Calculated properties

LDA predicts that hexagonal copper sulfide (CuS) [#186] has a unit-cell volume (Z = 4) of 132.2 Å³. SG4 predicts that orthorhombic Ag8In2PbSb4Sn [#65] has a unit-cell volume of 713.9 Å³ and a number of formula units Z of 2.